With r2SCAN, we obtain for Mg2CoSn2 (No. 11) a maximum spin moment within an atomic sphere of 0.39 μ_B.

Calculations on CdZn3SeTe3 (No. 38) with Stillinger-Weber (force field) yield an incompressibility of 64 GPa.

Calculations on antimony substituting for tellurium in gallium(III) telluride (No. 9) (site 4a at 0.17 0.08 0.39, in the growth that favours it most) with r²SCAN+rVV10 with HSE06 band edges yield a formation energy (charge 0, Fermi level at VBM) of 1.14 eV and a formation energy (charge -1, Fermi level at VBM) of 1.17 eV.

With r2SCAN, we obtain for americium arsenate (No. 88) (at 600 K) a cubic-to-harmonic force ratio in percent at classical thermal displacements of 21, a four-phonon percentage of the total scattering rate of heat-carrying phonons of 6 and a wave-like tunneling share of κ_L in percent of 9.

Calculations on V12WGe3 (Pmmm) with r2SCAN yield an electric field gradient V_zz at W of -7.18 ×10²¹ V/m² and an asymmetry parameter η of the W EFG tensor of 0.43.

Calculations on InGaNAs (No. 6) with r2SCAN yield a formation energy per atom of -0.11 eV/atom.

With r²SCAN+rVV10, we obtain for Cs3Nb2Cl9 (No. 194) a bulk modulus divided by modulus of rigidity of 1.76, a longitudinal elastic wave velocity (v_l) of 2.84 km s⁻¹, a transverse sound velocity of 1.62 km s⁻¹, a Debye-averaged speed of sound of 1.80 km s⁻¹, a Debye temperature T_D of 174 K and a minimum lattice thermal conductivity κ_min of 0.36 W/mK.

Calculations on HoPdSn (No. 62) with r2SCAN yield an RMS Fermi speed of 0.55 ×10⁶ m/s, an Allen–Dynes logarithmically averaged phonon energy of 9.3 meV, an Allen–Dynes root-mean-square phonon frequency ω_2 of 11 meV, a λ⟨ω²⟩ of 54 meV², an energy below which phonons contribute 50% of the EPC constant λ of 9.3 meV and a highest phonon energy ħω_max of 25 meV.

Calculations on TaPt8 (No. 139) with SevenNet-0 (machine-learned potential) yield a lowest zone-centre optic mode frequency (negative when imaginary) of 48.18 cm⁻¹.

With GW (G₀W₀@r²SCAN), we obtain for HfTi2Pd4Sb4 (No. 121) a calculated E_g^dir of 1.14 eV, a quasiparticle renormalization factor Z at the VBM of 0.71, a quasiparticle residue at the bottom of the conduction band of 0.69 and a calculated smallest same-k valence-to-conduction gap with SOC of 1.11 eV.

With r2SCAN, we obtain for BaCaGa4 (No. 71) a σ_abs/V for a small spherical nanoparticle in water at λ = 400–700 nm of 15 μm²/μm³ and a σ_abs/V for a small spherical nanoparticle in water at λ = 700–1350 nm of 5.9 μm²/μm³.

With HSE06+SOC, we obtain for mobile holes (h⁺) in GST (No. 8) a thermopower at 900 K for a doping level of 1e+18 cm⁻³ of -40 μV K⁻¹, a thermopower at 900 K for a doping level of 1e+19 cm⁻³ of -36 μV K⁻¹, a thermopower at 900 K for a doping level of 1e+20 cm⁻³ of 13 μV K⁻¹ and a thermopower at 900 K for a doping level of 1e+21 cm⁻³ of 96 μV K⁻¹.

With r²SCAN+rVV10 with HSE06 band edges, we obtain for SrZrO3(101) [Pnma] on a SrTiO3(100) [Pm-3m] substrate, lattice match 2 a hole barrier from SrZrO3 into SrTiO3 of -0.447 eV and an electron barrier from SrTiO3 into SrZrO3 of 1.52 eV. When the interface of SrZrO3 with SrTiO3 is measured, the valence band offset is 0.5 eV (SrTiO3's edge is the higher).

Calculations on CaCuVO4F (No. 15) with r2SCAN yield a modulus of rigidity (G) of 35 GPa and an E of 92 GPa.

With r²SCAN+rVV10, we obtain for Ge2SiSe6 (No. 15) a ΔE_hull of 51 meV atom⁻¹, an E_coh per atom of 3.56 eV/atom and a density of 4.48 g/cm^3.

Calculations on Li2MgNb4O8 (No. 10) with r2SCAN yield a net spin moment of 0.00 μ_B/atom.

With r²SCAN+SOC, we obtain for mobile holes (h⁺) in strontium metaniobate (No. 55) a thermopower at 900 K for a doping level of 1e+18 cm⁻³ of 816 μV K⁻¹, a thermopower at 900 K for a doping level of 1e+19 cm⁻³ of 618 μV K⁻¹, a thermopower at 900 K for a doping level of 1e+20 cm⁻³ of 420 μV K⁻¹ and a thermopower at 900 K for a doping level of 1e+21 cm⁻³ of 226 μV K⁻¹.

With r2SCAN, we obtain for a neutral Ag vacancy in Ag6Au (R-3m) (site 6c at 0 0 0.43, Ag-rich) a defect formation energy without geometry optimisation of 0.77 eV and a variation of the total magnetic moment of 0.0 μ_B.

Calculations on TiMnGaC (No. 186) with PBEsol yield an atomic volume of 11.8 Å3/atom.

Calculations on SrPd2SnSi (No. 129) with PBEsol+SOC yield an ω_p of 4.7 eV, an RMS Fermi speed of 0.60 ×10⁶ m/s, a density of states at the Fermi level for both spins of 0.47 per eV per atom, an electron-phonon coupling strength of 0.59, a transport EPC parameter of 0.64 and a phonon energy at which the cumulative transport electron-phonon coupling reaches half its total of 8.6 meV.

Calculations on Ag2Ga3 (Fdd2) with r2SCAN yield a Fermi-level DOS projected onto Ag 4d orbitals (per eV per Ag atom) of 0.062, a Fermi-level DOS projected onto Ga 4s orbitals (per eV per Ga atom) of 0.096 and a Fermi-level DOS projected onto Ga 4p orbitals (per eV per Ga atom) of 0.31.

With r2SCAN, we obtain for La2YScS6 (No. 14) a highest infrared-active longitudinal optical mode frequency of 372 cm⁻¹.

With r2SCAN, we obtain for CaFe3Si2 (No. 191) an electric field gradient V_zz at Ca of 0.81 ×10²¹ V/m², an asymmetry parameter η of the Ca EFG tensor of 0.00, an absolute value of eQV_zz/h at the calcium nucleus of 0.804 MHz, a highest-frequency Ca NQR line of 0.172 MHz, an electric field gradient V_zz at Fe of -3.19 ×10²¹ V/m² and an asymmetry parameter η of the Fe EFG tensor of 0.87.

With r2SCAN, we obtain for CaBi2O(PO4)2 (No. 62) an energy spacing of the two uppermost valence bands of 0.00 eV.

With r2SCAN, we obtain for Ba8RhPtAg2 (No. 10) a calculated band gap with SOC of 0.00 eV.

Calculations on TeSe2O6 (R3) with GW (G₀W₀@r²SCAN) yield a calculated E_gap of 2.72 eV.

Calculations on Co4SnSe8 (No. 216) with HSE06 yield a calculated E_g^dir of 0.46 eV, a calculated band gap with SOC of 0.31 eV and a calculated smallest same-k valence-to-conduction gap with SOC of 0.31 eV.

Calculations on SrScPt2Ga2 (No. 164) with HSEsol yield a mean density of states in a window of roughly ±0.2 eV centred on E_F of 0.493 states/eV per atom.

With r²SCAN+U, we obtain for TlBe2NpCl8 (No. 148) a n(Cl 3p) per atom summed over filled states of 5.4 and a normalized first moment of the occupied Cl 3p projected density of states about the VBM of -2.83 eV.

With r2SCAN, we obtain for Nb4AlC2P (No. 187) a minimum Nb–C interatomic distance of 2.18 Å, a minimum Nb–P interatomic distance of 2.55 Å and a minimum Nb–Al interatomic distance of 2.88 Å.

Calculations on Zr8ON2 (No. 12) with r2SCAN yield a σ_abs/V for a small spherical nanoparticle in water at λ = 400–700 nm of 15 μm²/μm³ and a σ_abs/V for a small spherical nanoparticle in water at λ = 700–1350 nm of 5.6 μm²/μm³.

With r2SCAN, we obtain for TiNbSb (I4/mmm) an atomic volume of 19.5 Å3/atom.